Computed values

TiV2Se4 in C2/m
functional: r²SCAN
u_rms(Se) along a at 298 K: 0.083 Å
root mean square displacement (RMSD) of Se along the crystallographic b axis at 298 K: 0.080 Å
root-mean-square displacement of selenium along the c axis at 298 K: 0.080 Å

Cu2InAlSe4 in I-4
functional: r²SCAN
root-mean-square displacement of copper along the c axis at 298 K: 0.132 Å
rms thermal displacement of Cu atoms normal to the c axis at 298 K: 0.136 Å
root-mean-square displacement of indium along the c axis at 298 K: 0.106 Å
rms thermal displacement of In atoms normal to the c axis at 298 K: 0.109 Å
root-mean-square displacement of aluminum along the c axis at 298 K: 0.098 Å
rms thermal displacement of Al atoms normal to the c axis at 298 K: 0.101 Å